Computed values

Task: estimate the r²SCAN result for Sr<sub>2</sub>ScRhO<sub>6</sub> [Fm-3m, #225].
Answer: C<sub>11</sub> 320 GPa, C<sub>12</sub> 87.8 GPa and C<sub>44</sub> 76.3 GPa

Q: What does r²SCAN give for La<sub>3</sub>IrGa [P-1, #2]?
A: The C<sub>11</sub> is 68.3 GPa, the C<sub>12</sub> is 34.6 GPa, the C<sub>13</sub> is 32.7 GPa, the C<sub>22</sub> is 73.3 GPa, the C<sub>23</sub> is 29.0 GPa and the C<sub>33</sub> is 70.3 GPa.